DFT results

PET-OMat-S (machine-learned potential) predicts that the Mg-Pd-Al-Ga compound Mg2Pd10AlGa3 (No. 38) has a unit cell volume (32 atoms) of 487.4 Å³. PBE+D3(BJ) predicts that GaBNP (No. 187) has a unit cell volume (4 atoms) of 59.32 Å³ and a volume per atom of 14.83 Å³. vdW-DF3-opt1 gives RbLi2As (Fm-3m) a unit cell volume (16 atoms) of 338.4 Å³. OFR2 gives Mg2CdZnO4 (magnesium cadmium zinc oxide) (No. 115) a unit cell volume of 102.1 Å³ and a number of formula units Z of 1. PET-MAD-S 1.6 (machine-learned potential) gives the Ti-W-Ru compound TiW2Ru (No. 71) a unit cell volume (Z = 2) of 123.1 Å³ and a volume per atom of 15.39 Å³. PET-OMat-S (machine-learned potential) gives ordered ScTe0.5Se0.5 (No. 187) a unit cell volume of 92.88 Å³ and a number of atoms in the cell of 4. PBE+D3 gives wurtzite InAs (No. 186) a unit cell volume of 115.1 Å³ and a number of formula units Z of 2. rVV10 gives SrKTlO2 (strontium potassium thallium oxide) (No. 12) a unit cell volume of 425.6 Å³ and a number of atoms in the cell of 20.